## Hf3TiS8 [P-3m1], sheet, 1 layer
PET-OMAD-S+D3(BJ) (machine-learned potential) results
cleavage energy: 0.69 J/m2

## hexagonal InS [P6₃/mmc], freestanding sheet, 2 ML
r2SCAN+D3(BJ) results
cleavage energy: 0.27 J/m2

## NaLiNb2Br12 [Pc], sheet, 2 layers
r2SCAN+rVV10 results
cleavage energy: 0.27 J/m2

## 3R-MoS₂, freestanding sheet, 1 ML
PBE+D3(BJ) results
cleavage energy: 0.53 J/m2

## Ga2TeSe [Cm], sheet, 2 layers
PET-OMat-S+D3(BJ) (machine-learned potential) results
cleavage energy: 0.31 J/m2

## monoclinic WNbSe₄ [Cm], freestanding sheet, 2 ML
PBE+D3(BJ) results
cleavage energy: 0.65 J/m2

## rhombohedral GaInSSe [R3m], freestanding sheet, 4 ML
PET-MAD-S 1.6+D3(BJ) (machine-learned potential) results
cleavage energy: 0.34 J/m2

## monoclinic Sn₂TiS₆ [C2/m], freestanding sheet, 1 ML
PBE+D3(BJ) results
cleavage energy: 0.36 J/m2

## monoclinic SnZrS₄ [P2/m], freestanding sheet, 1 ML
PBE+D3(BJ) results
cleavage energy: 0.35 J/m2

## tetragonal SnCuO₂ [P4mm], freestanding sheet, 2 ML
rev-vdW-DF2 results
remark: doubtful
cleavage energy: 0.28 J/m2

## HfTiS4 [P2/m], sheet, 1 layer
SevenNet-l3i5+D3(BJ) (machine-learned potential) results
cleavage energy: 0.47 J/m2

## SnZnSe2 [R3m], sheet, 2 layers
PBE+D3(BJ) results
cleavage energy: 0.41 J/m2

## monoclinic MoSeTe [Cm], freestanding sheet, 2 ML
r2SCAN+rVV10 results
remark: doubtful: it includes the strain energy of another functional's geometry
cleavage energy: 0.32 J/m2

## ZrTiSeS5 [Pm], sheet, 2 layers
PBE+D3(BJ) results
cleavage energy: 0.43 J/m2

## monoclinic Bi₄AsTe₄Cl [C2/m], freestanding sheet, 1 ML
PET-OMat-S+D3(BJ) (machine-learned potential) results
cleavage energy: 0.41 J/m2

## 4Hb-TaSe2 [P63/mmc], sheet, 1 layer
r2SCAN+D3(BJ) results
remark: doubtful: differences from other cells or methods may come from unequal k-meshes, smearings or other settings
cleavage energy: 0.52 J/m2

## Sb2SeSTe [P2/m], sheet, 2 layers
PBE+D3(BJ) results
cleavage energy: 0.39 J/m2

## trigonal Sn₃SiGeC₃ [P3m1], freestanding sheet, 1 ML
rev-vdW-DF2 results
cleavage energy: 0.57 J/m2

## InGa3Se4 [Cm], sheet, 2 layers
PET-OMat-S+D3(BJ) (machine-learned potential) results
cleavage energy: 0.31 J/m2

## HfSn4S10 [C2/m], sheet, 2 layers
PBE+D3(BJ) results
remark: doubtful: the k-mesh, or the interpolation on it, may be too coarse
cleavage energy: 0.58 J/m2

## PbCdTe2 [R3m], sheet, 1 layer
r2SCAN+D3(BJ) results
cleavage energy: 0.26 J/m2

## orthorhombic TiOBr [Pmmn], freestanding sheet, 2 ML
rev-vdW-DF2 results
remark: doubtful
cleavage energy: 0.22 J/m2

## PbSnI6 [R3], sheet, 2 layers
r2SCAN+D3(BJ) results
cleavage energy: 0.19 J/m2

## orthorhombic GeSe, freestanding sheet, 1 ML
DFT-LDA results
cleavage energy: 0.43 J/m2

## monoclinic AlGa₂InS₆ [Cm], freestanding sheet, 2 ML
PBE+D3(BJ) results
cleavage energy: 0.55 J/m2

## rhombohedral Bi₂Se₃, freestanding sheet, 2 ML
DFT-LDA results
cleavage energy: 0.29 J/m2

## monoclinic PdPtS₄ [P2/m], freestanding sheet, 1 ML
DFT-LDA results
cleavage energy: 0.60 J/m2

## rhombohedral Bi₂Te₃ [R3̄m], freestanding sheet, 2 ML
PBE+D3(BJ) results
cleavage energy: 0.47 J/m2

## monoclinic CdGeI₄ [Pm], freestanding sheet, 2 ML
DFT-LDA results
cleavage energy: 0.20 J/m2

## monoclinic CdMgCl₄ [P2/c], freestanding sheet, 1 ML
DFT-LDA results
cleavage energy: 0.15 J/m2

## r-BN [R3m], sheet, 3 layers
DFT-LDA results
cleavage energy: 0.19 J/m2

## monoclinic PtZrS₂Se₂ [Pm], freestanding sheet, 2 ML
r2SCAN+D3(BJ) results
cleavage energy: 0.40 J/m2